DFT results

tetragonal BaAgAu₂Ga (space group No. 119) by r²SCAN → electronic density of states N(EF) with SO coupling 0.39 per eV per atom